Ga₂AlS₄ [R3̄m]; r2SCAN+rVV10; magnetic moment: 0.00 μB per formula unit
W₂P₃ [C2/m]; r2SCAN meta-GGA; total magnetic moment: 0.00 μB/formula unit
GdRh₂ [Fd3̄m]; DFT (PBE); total magnetic moment: 7.01 μB per formula unit
MnFe₆Co [Amm2]; r2SCAN+rVV10 (remark: another spin order may be lower); total magnetization per formula unit: 18.29 μB
NaCd₂Bi₂ [P3̄m1]; r2SCAN meta-GGA; net magnetic moment: 0.00 μB/formula unit
CaGa₂GeO₆ [P2₁/c]; r2SCAN meta-GGA; total magnetic moment: 0.00 μB/formula unit
V₉ON₈ [P6̄m2]; r2SCAN meta-GGA; total magnetization per formula unit: 0.00 μB
Mg₂NiIrAl [I4mm]; r2SCAN meta-GGA; magnetic moment: 0.00 μB/formula unit
VSnSe₄ [P3̄m1]; PBE+D3(BJ) (remark: another spin order may be lower); total moment μ_tot: 1.10 μB per formula unit
La₃Fe₂Ta₂O₁₂ [P1]; DFT (PBE); total magnetic moment: 0.00 μB per formula unit
(NO2)CoNF4 [P-1]; r2SCAN+U+rVV10; net moment per formula unit: 0.00 μB
CoSiP [Pmn2₁]; DFT (PBE); magnetic moment: 0.00 μB/formula unit
Ca₂ThSb₂I₂ [R3̄m]; r2SCAN+rVV10; total spin moment: 0.00 μB per formula unit
MnFePt₂ [I4̄m2]; RPBE (remark: not the ground state); total magnetic moment: 7.38 μB/formula unit
BiTh₂ON [I4̄m2]; r2SCANh; magnetic moment: 0.00 μB per formula unit
Lu3As2Te [Immm]; r2SCAN+rVV10; magnetic moment per formula unit: 0.00 μB
Ba₄NiRh₂Zn [P6̄m2]; r2SCAN+rVV10; total magnetic moment per formula unit: 0.00 μB
Ta₆AlSn [Pm3̄]; DFT (PBE); total spin moment: 0.00 μB per formula unit
InGeSb [Pbcn]; r2SCAN+rVV10; net moment: 0.00 μB/formula unit
lithium barium orthophosphate [P6₃]; r2SCAN meta-GGA; net moment per formula unit: 0.00 μB
Fr2NaGdF6 [Fm-3m]; r2SCAN meta-GGA; magnetic moment per formula unit: 7.0 μB
olivine-type LiInGeO₄; r2SCAN meta-GGA; magnetic moment: 0.00 μB/formula unit
bismuth orthoniobate [Pnna]; HSE06 hybrid DFT; total magnetic moment: 0.00 μB per formula unit
indium oxide iodide [Pmmn]; r2SCAN meta-GGA; magnetic moment: 0.00 μB per formula unit